Compound	Symmetry	Case	Functional	Remark	Surface electron affinity χ [eV]
Zn<sub>2</sub>WO<sub>4</sub> (zinc tungsten oxide)	C2/c, monoclinic	(0 1 0) surface, 2 O termination above 2 Zn, from the bulk band edges	r2SCAN+U	-	4.27
Sr<sub>5</sub>Co<sub>2</sub>N<sub>4</sub> (strontium cobalt nitride)	P4/ncc, tetragonal	(0 0 1) surface, 4 Sr termination above 4 N, from the bulk band edges	r2SCAN	The ionisation energy lies outside the usual range, so it may be wrong	1.13
SrRuO<sub>3</sub> (strontium ruthenium oxide)	P2<sub>1</sub>/m, monoclinic	(1 1 -1) surface, O termination above O and Ru, from the bulk band edges	r2SCAN	-	3.35
ZnInGeAs<sub>3</sub>	Cm, monoclinic	(0 1 0) surface, 6.1 Å thick film	r2SCAN	-	4.73
NaInO2	R-3m	(10-14) surface, ending in O over NaIn, from the bulk band edges	HSE06	-	2.53
Ba<sub>2</sub>ZnTeO<sub>6</sub>	Fm-3m, cubic	(1 1 0) surface, 2 O termination above Ba<sub>2</sub>ZnTeO<sub>2</sub>, from the bulk band edges	r2SCAN	-	5.01
Cu<sub>5</sub>Sc<sub>5</sub>O<sub>13</sub> (copper scandium oxide)	P1, triclinic	(2 1 1) surface, O termination above 3 O, from the bulk band edges	HSE06	-	4.52
Ba<sub>3</sub>TiO<sub>5</sub> (barium titanium oxide)	I4/mcm, tetragonal	(1 0 0) surface, Ba termination above 2 O, from the bulk band edges	HSE06	-	-1.53
PtSi<sub>3</sub>P<sub>2</sub>	P1, triclinic	(2 0 -3) surface, 0.5 Si (out of PtSi<sub>2</sub>P) termination above SiP, from the bulk band edges	HSE06	-	4.26
Ga<sub>6</sub>PAs<sub>5</sub>	C2, monoclinic	(1 0 0) surface, 6.0 Å thick film	PBEsol+D3(BJ)	-	4.85
GeSb<sub>4</sub>Se<sub>7</sub>	P-3m1, trigonal	(0001) surface, Se termination above Sb, Se and Ge, from the bulk band edges	r2SCAN+rVV10	-	4.80
SrRhO<sub>6</sub>I	P312, trigonal	(11-20) surface, 10.4 Å thick film	HSE06	-	4.25
α-PbO<sub>2</sub>	Pbcn, orthorhombic	(0 1 0) surface, 5.9 Å thick film	r2SCAN	-	6.92
USeO<sub>5</sub>	P2<sub>1</sub>/m, monoclinic	2D sheet, 2-layer stack	r2SCAN+D3(BJ)-ATM	-	4.94
YAl<sub>3</sub>C<sub>3</sub> (yttrium aluminum carbide)	P6<sub>3</sub>/mmc, hexagonal	(10-10) surface, Al<sub>2</sub>C (out of Al<sub>3</sub>C<sub>3</sub>) termination above AlC<sub>2</sub> (out of Al<sub>3</sub>C<sub>3</sub>) and 2 Y, from the bulk band edges	HSE06	-	3.34
α-Mg2V2O7	P21/c	(001) surface, ending in O (out of MgVO) over half a plane of O, MgV (out of MgVO) and O, from the bulk band edges	r2SCAN	-	4.98